Computed values

When MgIn2P4 (I-42d) (temperature: 300, grain: 20, mass of: In, mass: 31.0) is calculated with Boltzmann equation in r2SCAN+rVV10, with In's mass set to 31, the share of κ<sub>lat</sub> due to interband phonon tunnelling at 300 K (r2SCAN, Boltzmann equation, mass substitution on one element) is 2.89 %, the Γ<sub>4ph</sub>/Γ<sub>total</sub> of heat-carrying phonons at 300 K (r2SCAN, BTE, mass of one element changed) is 9.9 %, the mean free path Λ<sub>50</sub> at which the normalized cumulative κ<sub>lat</sub> reaches 0.5 (r²SCAN BTE, one element's mass modified, T = 300 K) is 151.4 nm, the r2SCAN phonon thermal conductivity in the a direction at 300 K from Boltzmann transport theory with one element's mass artificially altered is 7.90 W/(m K), the κ<sub>l</sub>,b (300 K, BTE, r2SCAN, mass substitution on one element) is 7.90 W/(m K) and the phonon thermal conductivity in the c direction at 300 K from the BTE with r2SCAN force constants and one element assigned a different mass is 10.31 W/(m K).